Calculated properties

formula	space group	theory	remark	result
TiRh4Pt4	Cm	r²SCAN	-	second-order elastic constant C$_{44}$ 160 GPa; second-order elastic constant C$_{55}$ 114 GPa; second-order elastic constant C$_{66}$ 152 GPa; second-order elastic constant C$_{15}$ 19.1 GPa; second-order elastic constant C$_{25}$ 8.4 GPa; second-order elastic constant C$_{35}$ -34.1 GPa
C$_{12}$H$_{14}$Cl$_2$N$_2$OS	P-1	r2SCAN+rVV10	-	second-order elastic constant C$_{44}$ 7.4 GPa; second-order elastic constant C$_{55}$ 5.8 GPa; second-order elastic constant C$_{66}$ 9.6 GPa; second-order elastic constant C$_{14}$ 2.4 GPa; second-order elastic constant C$_{15}$ 1.2 GPa; second-order elastic constant C$_{16}$ 4.6 GPa
Fe$_{15}$Pd	Pm-3m	r²SCAN	-	second-order elastic constant C$_{11}$ 232 GPa; second-order elastic constant C$_{12}$ 154 GPa; second-order elastic constant C$_{44}$ 95.2 GPa
manganese bismuth selenide	C2/m	r2SCAN+rVV10	-	second-order elastic constant C$_{46}$ -0.4 GPa
ordered Sr$_{0.5}$Ca$_{0.5}$Ge$_2$	Immm	r²SCAN	-	second-order elastic constant C$_{44}$ 19.2 GPa; second-order elastic constant C$_{55}$ 33.5 GPa; second-order elastic constant C$_{66}$ 13.0 GPa
Ca$_2$RhRuO$_6$	P2$_1$/c	r²SCAN	-	second-order elastic constant C$_{46}$ -2.9 GPa
Cs$_2$(N$_3$)I	P4/mbm	r2SCAN+rVV10	-	second-order elastic constant C$_{11}$ 30.5 GPa; second-order elastic constant C$_{12}$ 12.0 GPa; second-order elastic constant C$_{13}$ 11.7 GPa; second-order elastic constant C$_{33}$ 25.9 GPa; second-order elastic constant C$_{44}$ 10.5 GPa; second-order elastic constant C$_{66}$ 9.0 GPa
dilithium peroxide	P-62m	r²SCAN	-	second-order elastic constant C$_{11}$ 181 GPa; second-order elastic constant C$_{12}$ 50.0 GPa; second-order elastic constant C$_{13}$ 6.0 GPa; second-order elastic constant C$_{33}$ 256 GPa; second-order elastic constant C$_{44}$ 20.5 GPa
hexagonal bismuth orthophosphate	P3$_1$21	r²SCAN	-	second-order elastic constant C$_{11}$ 108 GPa; second-order elastic constant C$_{12}$ 35.2 GPa; second-order elastic constant C$_{13}$ 29.1 GPa; second-order elastic constant C$_{33}$ 191 GPa; second-order elastic constant C$_{44}$ 39.5 GPa; second-order elastic constant C$_{14}$ -6.7 GPa
Cs$_2$AlP$_3$O$_{10}$	P2$_1$/c	r²SCAN	-	second-order elastic constant C$_{44}$ 20.2 GPa; second-order elastic constant C$_{55}$ 23.4 GPa; second-order elastic constant C$_{66}$ 15.1 GPa; second-order elastic constant C$_{15}$ -3.8 GPa; second-order elastic constant C$_{25}$ -10.9 GPa; second-order elastic constant C$_{35}$ -2.5 GPa
Ba$_3$Zn$_2$Ga$_3$	C2/m	r²SCAN	-	second-order elastic constant C$_{11}$ 55.1 GPa; second-order elastic constant C$_{12}$ 18.2 GPa; second-order elastic constant C$_{13}$ 19.0 GPa; second-order elastic constant C$_{22}$ 83.3 GPa; second-order elastic constant C$_{23}$ 13.8 GPa; second-order elastic constant C$_{33}$ 49.8 GPa
Y$_5$ZnS$_4$	I4/m	r²SCAN	-	second-order elastic constant C$_{16}$ 21.8 GPa
La2Ga5Al	Amm2	r²SCAN	-	second-order elastic constant C$_{44}$ 32.2 GPa; second-order elastic constant C$_{55}$ 53.8 GPa; second-order elastic constant C$_{66}$ 64.9 GPa
Ta$_2$AgZn	Cmm2	r²SCAN	-	second-order elastic constant C$_{11}$ 202 GPa; second-order elastic constant C$_{12}$ 152 GPa; second-order elastic constant C$_{13}$ 136 GPa; second-order elastic constant C$_{22}$ 220 GPa; second-order elastic constant C$_{23}$ 87.4 GPa; second-order elastic constant C$_{33}$ 196 GPa
Y$_3$CuO$_6$	P-1	r²SCAN	-	second-order elastic constant C$_{24}$ 5.9 GPa; second-order elastic constant C$_{25}$ -6.9 GPa; second-order elastic constant C$_{26}$ 8.1 GPa; second-order elastic constant C$_{34}$ -11.5 GPa; second-order elastic constant C$_{35}$ -25.7 GPa; second-order elastic constant C$_{36}$ 2.4 GPa
Mn5O9F	P1	r2SCAN+U+rVV10	-	second-order elastic constant C$_{45}$ 13.0 GPa; second-order elastic constant C$_{46}$ 34.1 GPa; second-order elastic constant C$_{56}$ 5.9 GPa
FeWCl5	C2/c	r2SCAN+U+rVV10	-	second-order elastic constant C$_{44}$ 6.0 GPa; second-order elastic constant C$_{55}$ 6.8 GPa; second-order elastic constant C$_{66}$ 5.2 GPa; second-order elastic constant C$_{15}$ -1.1 GPa; second-order elastic constant C$_{25}$ 0.8 GPa; second-order elastic constant C$_{35}$ 0.1 GPa
Rh$_2$SnSb	P2$_1$/m	r²SCAN	-	second-order elastic constant C$_{11}$ 254 GPa; second-order elastic constant C$_{12}$ 127 GPa; second-order elastic constant C$_{13}$ 115 GPa; second-order elastic constant C$_{22}$ 207 GPa; second-order elastic constant C$_{23}$ 102 GPa; second-order elastic constant C$_{33}$ 175 GPa
FeSb2F8	P-1	r2SCAN+U+rVV10	-	second-order elastic constant C$_{45}$ -0.4 GPa; second-order elastic constant C$_{46}$ 6.9 GPa; second-order elastic constant C$_{56}$ 8.4 GPa
Ba$_2$CuZnO$_2$Se$_2$	P3m1	r²SCAN	-	second-order elastic constant C$_{11}$ 88.8 GPa; second-order elastic constant C$_{12}$ 48.5 GPa; second-order elastic constant C$_{13}$ 35.7 GPa; second-order elastic constant C$_{33}$ 80.7 GPa; second-order elastic constant C$_{44}$ 24.0 GPa; second-order elastic constant C$_{14}$ -0.5 GPa
FeRu$_5$Al$_6$	Immm	r²SCAN	-	second-order elastic constant C$_{44}$ 143 GPa; second-order elastic constant C$_{55}$ 105 GPa; second-order elastic constant C$_{66}$ 127 GPa
SbPS	P1	r2SCAN+rVV10	-	second-order elastic constant C$_{11}$ 29.1 GPa; second-order elastic constant C$_{12}$ 4.8 GPa; second-order elastic constant C$_{13}$ 21.6 GPa; second-order elastic constant C$_{22}$ 29.2 GPa; second-order elastic constant C$_{23}$ 14.5 GPa; second-order elastic constant C$_{33}$ 77.3 GPa
Ni3OF5	P1	r2SCAN+U	-	second-order elastic constant C$_{45}$ 18.5 GPa; second-order elastic constant C$_{46}$ 5.2 GPa; second-order elastic constant C$_{56}$ 16.0 GPa
tsumoite (bismuth monotelluride)	-	r2SCAN+rVV10	-	second-order elastic constant C$_{11}$ 72.7 GPa; second-order elastic constant C$_{12}$ 20.4 GPa; second-order elastic constant C$_{13}$ 22.0 GPa; second-order elastic constant C$_{33}$ 34.7 GPa; second-order elastic constant C$_{44}$ 23.8 GPa; second-order elastic constant C$_{14}$ 12.9 GPa
C$_{32}$H$_{30}$CoN$_2$O$_{10}$	P-1	r2SCAN+rVV10	-	second-order elastic constant C$_{11}$ 25.4 GPa; second-order elastic constant C$_{12}$ 12.9 GPa; second-order elastic constant C$_{13}$ 12.6 GPa; second-order elastic constant C$_{22}$ 19.2 GPa; second-order elastic constant C$_{23}$ 17.9 GPa; second-order elastic constant C$_{33}$ 60.6 GPa
Ni$_4$IrZn$_5$	P4/mmm	r²SCAN	-	second-order elastic constant C$_{11}$ 200 GPa; second-order elastic constant C$_{12}$ 185 GPa; second-order elastic constant C$_{13}$ 151 GPa; second-order elastic constant C$_{33}$ 249 GPa; second-order elastic constant C$_{44}$ 116 GPa; second-order elastic constant C$_{66}$ 130 GPa
Li$_2$VO(SO$_4$)$_2$	I4cm	r2SCAN+U	-	second-order elastic constant C$_{11}$ 124 GPa; second-order elastic constant C$_{12}$ 57.6 GPa; second-order elastic constant C$_{13}$ 20.8 GPa; second-order elastic constant C$_{33}$ 43.7 GPa; second-order elastic constant C$_{44}$ 14.1 GPa; second-order elastic constant C$_{66}$ 69.2 GPa
Tb$_6$Br$_7$	C2/m	r2SCAN+rVV10	-	second-order elastic constant C$_{44}$ 18.9 GPa; second-order elastic constant C$_{55}$ 19.8 GPa; second-order elastic constant C$_{66}$ 22.9 GPa; second-order elastic constant C$_{15}$ -4.4 GPa; second-order elastic constant C$_{25}$ -3.6 GPa; second-order elastic constant C$_{35}$ -3.8 GPa
BaZn$_2$Ti$_2$O$_7$	Imm2	r²SCAN	-	second-order elastic constant C$_{11}$ 207 GPa; second-order elastic constant C$_{12}$ 161 GPa; second-order elastic constant C$_{13}$ 80.0 GPa; second-order elastic constant C$_{22}$ 177 GPa; second-order elastic constant C$_{23}$ 97.7 GPa; second-order elastic constant C$_{33}$ 91.2 GPa
TaIrPd$_2$	Amm2	r²SCAN	-	second-order elastic constant C$_{44}$ 128 GPa; second-order elastic constant C$_{55}$ 71.3 GPa; second-order elastic constant C$_{66}$ 92.5 GPa
SrTa4S8	C2/m	r²SCAN	elastically unstable	second-order elastic constant C$_{44}$ -4.1 GPa; second-order elastic constant C$_{55}$ 16.3 GPa; second-order elastic constant C$_{66}$ 54.0 GPa; second-order elastic constant C$_{15}$ -1.0 GPa; second-order elastic constant C$_{25}$ -0.6 GPa; second-order elastic constant C$_{35}$ -0.3 GPa
ZnTaO3	P-1	r²SCAN	-	second-order elastic constant C$_{24}$ -2.8 GPa; second-order elastic constant C$_{25}$ 2.6 GPa; second-order elastic constant C$_{26}$ -27.4 GPa; second-order elastic constant C$_{34}$ -4.8 GPa; second-order elastic constant C$_{35}$ -1.5 GPa; second-order elastic constant C$_{36}$ -14.9 GPa